Simulation summary

1. wadeite-type potassium tetrasilicate, p-type transport: HSE06 + spin-orbit coupling Seebeck coefficient α for a doping density of 1e+18/cm³ at room temperature 692 μV K⁻¹, Seebeck coefficient α for a doping density of 1e+19/cm³ at room temperature 494 μV K⁻¹, Seebeck coefficient α for a doping density of 1e+20/cm³ at room temperature 297 μV K⁻¹, Seebeck coefficient α for a doping density of 1e+21/cm³ at room temperature 116 μV K⁻¹
2. hexagonal thulium(III) hydride [P-3c1, No. 165], p-type transport: r2SCAN + spin-orbit coupling (remark: The undoped crystal's own electrons and holes change the coefficient by 10 μV/K or more up to 10¹⁹ per cm³ at 300 K, up to 10²⁰ at 600 K and up to 10²⁰ at 900 K, and the second set's often at heavier doping and lower temperature too. Those values hang on the gap, and on giving electrons and holes the same relaxation time. r2SCAN can close a real gap. In the DFT code and without spin-orbit coupling, HSE06 gives these bands a gap of 0.12 eV) Seebeck coefficient α for a doping density of 1e+18/cm³ at room temperature 6 μV K⁻¹, Seebeck coefficient α for a doping density of 1e+19/cm³ at room temperature 21 μV K⁻¹, Seebeck coefficient α for a doping density of 1e+20/cm³ at room temperature 45 μV K⁻¹